First-principles data

According to r2SCAN, the Nd3Cu4Ge4(0 1 1) surface (Immm) (remark: on (011), nearest to Ge and Nd) has a r2SCAN E_act for surface dissociation of H2 (gas-phase initial state) of 0.21 eV, a kinetic barrier to dissociation of surface-bound H2 with the r2SCAN meta-GGA of 0.39 eV, an E_TS(H2 dissociation, r²SCAN) of 0.21 eV and a r2SCAN dissociative adsorption energy of H2 (adjacent fragments) of 0.04 eV.